Calculated properties

| Crystal | Space group | measured | Functional | Remark | Result |
|---|---|---|---|---|---|
| Au₂Fe | C2/m | - | DFT (r2SCAN) | - | abs(m_spin) on Fe (SOC) 3.14 Bohr magnetons |
| Nb₂MgB₆ | P6/mmm | - | RPA@r2SCAN | - | E_form -0.61 eV/atom |
| B3 AlAs | - | density 3.7 g/cm³, cohesive energy 178.9 kcal/mol | r2SCAN+rVV10 | - | ρ 3.72 g/cm^3; ΔE vs. competing phases -608 meV/atom; cohesive energy per atom 4.01 eV/atom |
| UY₂Tl₃Se₆ | C2/m | - | r2SCAN+rVV10 | - | energy above hull (E_hull) 8 meV/atom; cohesive energy per atom 4.63 eV/atom; ρ 7.14 g/cm^3; DFT+SOC formation energy -1.420 eV/atom |
| Ru₃Hf₅ | P4/mmm | - | PET-OMAD-S (machine-learned potential) | - | lowest zone-centre optic mode frequency (negative when imaginary) 49.07 cm-1 |
| AgAlSnS4 | Imma | - | r2SCAN + spin-orbit coupling | The undoped crystal's own electrons and holes change the coefficient by 10 μV/K or more up to 10¹⁹ per cm³ at 900 K, and the second set's often at heavier doping and lower temperature too. Those values hang on the gap, and on giving electrons and holes the same relaxation time. r2SCAN usually makes a gap too narrow. HSE06 gives these bands a gap of 1.41 eV | S (undoped, 600 K) -362 uV/K; S (undoped, 900 K) -250 uV/K |
| Au₂BeO₄ | Fddd | - | r2SCAN+rVV10 | - | B0 145 GPa |
| CuNpF6 | P-1 | - | r2SCAN+U | - | magnetization M 0.25 μB/atom |
| tetragonal HgI₂(001) covered by hexagonal WC(10-10) | - | - | r2SCAN+rVV10 | - | d_min (film–substrate) 3.50 Å; interface dipole barrier 0.11 eV |
| PdTi₃C | Imma | - | DFT (r2SCAN) | - | volume-normalised absorption cross-section of a small spherical particle in water over 400–700 nm 13 μm²/μm³; volume-normalised absorption cross-section of a small spherical particle in water over 700–1350 nm 5.4 μm²/μm³ |
| GaFe₁₅Ge₄ | P4/mmm | - | r2SCAN + spin-orbit coupling | - | MAE/V 0.090 MJ/m³; MCA energy 0.0092 meV per magnetic atom; magnetic anisotropy field HK 0.12 T; magnetic hardness parameter 0.18; BH_max limit 168 kJ/m³; spin magnetization 1.83 T |
| CuNiCa₂ | P2₁/m | - | DFT (r2SCAN) | - | E_form -0.08 eV/atom |